| formula | symmetry | method | result |
|---|---|---|---|
| GeSiO₄ | C222₁ | MACE-MPA-0 (machine-learned potential) | unit cell volume 376.2 Å³; number of formula units Z 4 |
| zinc-blende AlP | F-43m | GFN1-xTB (tight binding) | unit cell volume (Z = 4) 172.0 Å³; volume per atom 21.50 Å³ |
| SmCo₂Ge₂ | I4/mmm | DFT (r2SCAN) | unit cell volume (10 atoms) 162.6 Å³; volume per atom 16.26 Å³ |
| Ti₂MoWGe₄Si₄ | C2 | DFT-PBEsol | unit cell volume 344.1 Å³; number of formula units Z 2 |
| Ru2Pt5Ge2Si2 | P3m1 | MACE-MPA-0 (machine-learned potential) | unit cell volume 173.0 Å³; number of formula units Z 1 |
| Hg7Se5Te2 | R-3m | DFT (r2SCAN) | unit cell volume (hexagonal axes, 42 atoms) 1047 Å³ |
| CdHgSeTe | R3m | DFT-PBEsol | unit cell volume (hexagonal axes) 377.2 Å³; number of formula units Z 3 |
| SnO₂ | C2/m | DFT (r2SCAN) | unit cell volume 252.1 Å³; number of atoms in the cell 18; volume per atom 14.01 Å³ |
| PNO | Cc | DFT (r2SCAN) | unit cell volume (12 atoms) 150.1 Å³ |
| PbSnO₃ | Amm2 | PET-MAD-S 1.6 (machine-learned potential) | unit cell volume 138.4 Å³; number of atoms in the cell 10 |
| SnSiO₄ | P4̄2₁m | DFT-PBE | unit cell volume 124.7 Å³; number of formula units Z 2 |
| BaMo₂O₇ | P2₁/c | DFT (r2SCAN) | unit cell volume 573.2 Å³; number of formula units Z 4 |
| Ca₃NS | P3m1 | DFT (r2SCAN) | unit cell volume (Z = 1) 121.2 Å³; volume per atom 24.25 Å³ |
| Hg₂SeTe | R3m | Stillinger-Weber (force field) | unit cell volume (hexagonal axes) 370.1 Å³; number of formula units Z 3; volume per atom 30.84 Å³ |
| AgTaS3 | R3c | vdW-DF-cx | unit cell volume (hexagonal axes, 30 atoms) 592.6 Å³ |
| HfNbZn6 | P4/mmm | HSE12s | unit cell volume (8 atoms) 127.6 Å³ |
| AgCuMgSiTe3Se | Pc | r2SCAN+rVV10 | unit cell volume (16 atoms) 439.5 Å³ |
| Ti₅Pt₅GaGe₂Si₂ | I4̄m2 | DFT (r2SCAN) | unit cell volume (30 atoms) 519.3 Å³ |
| GaBP₂ | P4̄m2 | PET-OMat-S (machine-learned potential) | unit cell volume 63.68 Å³; number of atoms in the cell 4 |
| BaSr₂I₆ | R3̄m | rVV10 | unit cell volume (hexagonal axes) 1261 Å³; number of formula units Z 3; volume per atom 46.72 Å³ |
| TaMoC₂ | P2 | PET-OMAD-S (machine-learned potential) | unit cell volume 42.85 Å³; number of atoms in the cell 4 |
| Ca₂GeO₄ | P6₃mc | DFT-PBEsol | unit cell volume (Z = 2) 205.9 Å³ |
| LiInS₂ | R3̄m | CAM-B3LYP | unit cell volume (hexagonal axes) 224.7 Å³; number of formula units Z 3 |
| MoN | P63/mmc | DFT-PBE | unit cell volume 81.18 Å³; number of atoms in the cell 8 |